Calculated properties

* SrIn2As2 (space group P63/mmc): r2SCAN+rVV10 phonon entropy at 50 K 28.5 J/(mol K), phonon entropy at 100 K 79.0 J/(mol K), phonon entropy at 200 K 152.0 J/(mol K), phonon entropy at 298 K 199.0 J/(mol K), phonon entropy at 600 K 284.5 J/(mol K), phonon entropy at 1000 K 348.0 J/(mol K)
* Sc8N5 (space group R-3m): r2SCAN phonon entropy at 50 K 5 J/(mol K), phonon entropy at 100 K 39 J/(mol K), phonon entropy at 200 K 140 J/(mol K), phonon entropy at 298 K 234 J/(mol K), phonon entropy at 600 K 434 J/(mol K), phonon entropy at 1000 K 594 J/(mol K)
* MgTiW(PO4)3 (space group Cc): r2SCAN+U phonon entropy at 50 K 18 J/(mol K), phonon entropy at 100 K 70 J/(mol K), phonon entropy at 200 K 187 J/(mol K), phonon entropy at 298 K 292 J/(mol K), phonon entropy at 600 K 533 J/(mol K), phonon entropy at 1000 K 742 J/(mol K)
* CaTi2O5 (space group Pbam): r2SCAN phonon entropy at 50 K 5.6 J/(mol K), phonon entropy at 100 K 27.2 J/(mol K), phonon entropy at 200 K 85.6 J/(mol K), phonon entropy at 298 K 139.2 J/(mol K), phonon entropy at 600 K 257.6 J/(mol K), phonon entropy at 1000 K 354.4 J/(mol K)
* NaGaTe2 (space group I4/mcm): r2SCAN+rVV10 phonon entropy at 50 K 32.4 J/(mol K), phonon entropy at 100 K 77.6 J/(mol K), phonon entropy at 200 K 138.0 J/(mol K), phonon entropy at 298 K 176.0 J/(mol K), phonon entropy at 600 K 244.8 J/(mol K), phonon entropy at 1000 K 295.6 J/(mol K)
* beta-Mn-type Pd3Ag2S: r2SCAN phonon entropy at 50 K 44.4 J/(mol K), phonon entropy at 100 K 107.4 J/(mol K), phonon entropy at 200 K 192.6 J/(mol K), phonon entropy at 298 K 247.8 J/(mol K), phonon entropy at 600 K 349.2 J/(mol K), phonon entropy at 1000 K 424.8 J/(mol K)
* Sr2ZrSnO6 (space group P21/c): r2SCAN phonon entropy at 50 K 15 J/(mol K), phonon entropy at 100 K 59 J/(mol K), phonon entropy at 200 K 151 J/(mol K), phonon entropy at 298 K 225 J/(mol K), phonon entropy at 600 K 380 J/(mol K), phonon entropy at 1000 K 502 J/(mol K)
* CaMg(AsO4)F (space group C2/c): r2SCAN phonon entropy at 50 K 8.0 J/(mol K), phonon entropy at 100 K 35.2 J/(mol K), phonon entropy at 200 K 96.8 J/(mol K), phonon entropy at 298 K 150.4 J/(mol K), phonon entropy at 600 K 268.0 J/(mol K), phonon entropy at 1000 K 364.8 J/(mol K)
* BaMgF4 (space group Cmc21): r2SCAN phonon entropy at 50 K 15.0 J/(mol K), phonon entropy at 100 K 46.8 J/(mol K), phonon entropy at 200 K 109.2 J/(mol K), phonon entropy at 298 K 157.2 J/(mol K), phonon entropy at 600 K 253.8 J/(mol K), phonon entropy at 1000 K 328.8 J/(mol K)
* Sc2V2O7 (space group P-1): r2SCAN+U phonon entropy at 50 K 9 J/(mol K), phonon entropy at 100 K 40 J/(mol K), phonon entropy at 200 K 120 J/(mol K), phonon entropy at 298 K 192 J/(mol K), phonon entropy at 600 K 355 J/(mol K), phonon entropy at 1000 K 488 J/(mol K)
* ZnMnScS4 (space group Imma): r2SCAN phonon entropy at 50 K 15.4 J/(mol K), phonon entropy at 100 K 57.4 J/(mol K), phonon entropy at 200 K 140.0 J/(mol K), phonon entropy at 298 K 200.2 J/(mol K), phonon entropy at 600 K 316.4 J/(mol K), phonon entropy at 1000 K 403.9 J/(mol K)
* SnO(SeO3) (space group Ima2): r2SCAN phonon entropy at 50 K 12.0 J/(mol K), phonon entropy at 100 K 37.8 J/(mol K), phonon entropy at 200 K 87.6 J/(mol K), phonon entropy at 298 K 127.8 J/(mol K), phonon entropy at 600 K 216.0 J/(mol K), phonon entropy at 1000 K 288.6 J/(mol K)
* Sr2PbZrO6 (space group P21/c): r2SCAN phonon entropy at 50 K 18 J/(mol K), phonon entropy at 100 K 68 J/(mol K), phonon entropy at 200 K 166 J/(mol K), phonon entropy at 298 K 243 J/(mol K), phonon entropy at 600 K 400 J/(mol K), phonon entropy at 1000 K 524 J/(mol K)
* K2PtSe2 (space group Immm): r2SCAN+rVV10 phonon entropy at 50 K 28.0 J/(mol K), phonon entropy at 100 K 78.5 J/(mol K), phonon entropy at 200 K 151.5 J/(mol K), phonon entropy at 298 K 199.0 J/(mol K), phonon entropy at 600 K 284.0 J/(mol K), phonon entropy at 1000 K 347.5 J/(mol K)
* Sr3Si2As4 (space group C2/c): r2SCAN+rVV10 phonon entropy at 50 K 36.9 J/(mol K), phonon entropy at 100 K 112.5 J/(mol K), phonon entropy at 200 K 230.4 J/(mol K), phonon entropy at 298 K 310.5 J/(mol K), phonon entropy at 600 K 460.8 J/(mol K), phonon entropy at 1000 K 574.2 J/(mol K)
* LiCuF4 (space group P21/c): r2SCAN phonon entropy at 50 K 10.2 J/(mol K), phonon entropy at 100 K 37.8 J/(mol K), phonon entropy at 200 K 93.6 J/(mol K), phonon entropy at 298 K 138.6 J/(mol K), phonon entropy at 600 K 231.6 J/(mol K), phonon entropy at 1000 K 305.4 J/(mol K)
* K2Cd2OSe2 (space group C2/m): r2SCAN+rVV10 phonon entropy at 50 K 43.4 J/(mol K), phonon entropy at 100 K 114.8 J/(mol K), phonon entropy at 200 K 214.9 J/(mol K), phonon entropy at 298 K 280.0 J/(mol K), phonon entropy at 600 K 398.3 J/(mol K), phonon entropy at 1000 K 486.5 J/(mol K)
* CsCuC2 (space group P42/mmc): r2SCAN phonon entropy at 50 K 32.0 J/(mol K), phonon entropy at 100 K 62.8 J/(mol K), phonon entropy at 200 K 105.6 J/(mol K), phonon entropy at 298 K 136.0 J/(mol K), phonon entropy at 600 K 195.2 J/(mol K), phonon entropy at 1000 K 242.4 J/(mol K)
* C4H8CuN2O6 (space group P21/c): r2SCAN+rVV10 phonon entropy at 50 K 38 J/(mol K), phonon entropy at 100 K 105 J/(mol K), phonon entropy at 200 K 223 J/(mol K), phonon entropy at 298 K 311 J/(mol K), phonon entropy at 600 K 517 J/(mol K), phonon entropy at 1000 K 712 J/(mol K)
* RaNb2O6 (space group P21/c): r2SCAN phonon entropy at 50 K 20.7 J/(mol K), phonon entropy at 100 K 58.5 J/(mol K), phonon entropy at 200 K 135.0 J/(mol K), phonon entropy at 298 K 198.0 J/(mol K), phonon entropy at 600 K 333.0 J/(mol K), phonon entropy at 1000 K 442.8 J/(mol K)
* MgMn3O7 (space group R-3): r2SCAN+U phonon entropy at 50 K 6 J/(mol K), phonon entropy at 100 K 25 J/(mol K), phonon entropy at 200 K 85 J/(mol K), phonon entropy at 298 K 150 J/(mol K), phonon entropy at 600 K 306 J/(mol K), phonon entropy at 1000 K 437 J/(mol K)
* CaCuSb (space group P63/mmc): r2SCAN phonon entropy at 50 K 15.0 J/(mol K), phonon entropy at 100 K 44.1 J/(mol K), phonon entropy at 200 K 87.9 J/(mol K), phonon entropy at 298 K 116.1 J/(mol K), phonon entropy at 600 K 167.1 J/(mol K), phonon entropy at 1000 K 205.2 J/(mol K)
* LiFeAs2O7 (space group C2): r2SCAN+U phonon entropy at 50 K 16 J/(mol K), phonon entropy at 100 K 55 J/(mol K), phonon entropy at 200 K 139 J/(mol K), phonon entropy at 298 K 209 J/(mol K), phonon entropy at 600 K 367 J/(mol K), phonon entropy at 1000 K 499 J/(mol K)
* Sn2TeAt2 (space group R-3m): r2SCAN+rVV10 phonon entropy at 50 K 71.5 J/(mol K), phonon entropy at 100 K 144.0 J/(mol K), phonon entropy at 200 K 226.0 J/(mol K), phonon entropy at 298 K 275.5 J/(mol K), phonon entropy at 600 K 362.0 J/(mol K), phonon entropy at 1000 K 425.5 J/(mol K)